compound	space group	system	method	remark	result
ferroelectric lithium tantalate	R3c	-	r2SCAN	-	compressive thermal stress along a per unit temperature rise in a fixed cell at room temperature 4.6 MPa/K; compressive thermal stress along b per unit temperature rise in a fixed cell at room temperature 4.6 MPa/K; temperature derivative of thermal pressure in the c direction at room temperature 3.2 MPa/K
hafnium osmium phosphide (HfOsP)	P-62m	-	r2SCAN	-	L* 75; CIELAB a* -1; yellowness (b*) -2; CIELAB chroma C* 2
gold neptunium nitride (AuNpN)	P4/nmm	-	r2SCAN	-	resistivity–mean free path product along the worst axis 228 ×10⁻¹⁶ Ω m²; degree of transport spin polarisation 61 %
Sr2MgOsO6	I4/m	-	r2SCAN	-	avg. Im ε_inter for λ from 800 to 2500 nm 0.32
Sc3Sn	P63/mmc	on the lattice of Ti3Sn	HSE06	-	calculated band gap 0.00 eV
F-43m BP(100) on Ia-3 Lu2O3(100)	-	-	r2SCAN+rVV10	-	shortest interfacial contact distance 1.37 angstrom; interfacial dipole 3.10 eV
Y-Rh-Pt compound Y4Rh3Pt	P4/mmm	-	HSE06	doubtful: it includes the strain energy of another functional's geometry	E_form -1.13 eV per atom
NiV2O6·4H2O	C2/c	-	r2SCAN+U	-	V NQCC (absolute value) 6.10 MHz; frequency of the uppermost V NQR line 1.30 MHz
GdPt4In	F-43m	-	r2SCAN	-	zz component of the Gd electric-field-gradient tensor in its principal axis system 0.00 ×10²¹ V/m²; zz component of the In electric-field-gradient tensor in its principal axis system 0.00 ×10²¹ V/m²
Li4La3Ge4	Immm	-	r2SCAN	metallic, and in good metals electrons carry most of the heat	Pugh's ductility index (B/G) 1.37; longitudinal acoustic velocity 4.67 km s⁻¹; shear wave velocity 2.84 km s⁻¹; average acoustic velocity 3.14 km s⁻¹; Debye temperature (ΘD) 336 K; κ_min 0.75 W m-1 K-1
MgSnF4	C2/c	-	r2SCAN	-	E_hull 133 meV per atom; E_coh 4.40 eV per atom; mass density 4.37 g/cm³; formation enthalpy with spin-orbit coupling -2.981 eV per atom
AuCu–AlSb (110) interface	-	-	r2SCAN	-	γ_int 0.49 J/m^2
strontium tin fluoride (SrSnF6)	R-3m	-	HSE06	-	calculated direct gap Eg,dir 7.258 eV
cubic perovskite CsCaF3	Pm-3m	-	r2SCAN	-	E_hull 0.0 meV per atom; E_coh 4.82 eV per atom; mass density 4.14 g/cm³
a-Si-Al-Zr-O (cation ratio Si:Al:Zr = 58:30:12)	-	-	r2SCAN+rVV10	a learned potential made the glass	ρ 2.67 g/cm³
yttrium bismuth selenide (YBiSe3)	P21/m	-	r2SCAN + spin-orbit coupling	The undoped crystal's own electrons and holes change the coefficient by 10 μV/K or more up to 10¹⁸ per cm³ at 900 K, and the second set's often at heavier doping and lower temperature too. Those values hang on the gap, and on giving electrons and holes the same relaxation time. r2SCAN usually makes a gap too narrow. HSE06 gives these bands a gap of 1.04 eV	Seebeck coefficient at zero doping and 600 K with 1/τ(E) ∝ DOS(E) -270 μV K⁻¹; Seebeck coefficient at zero doping and 900 K with 1/τ(E) ∝ DOS(E) -198 μV K⁻¹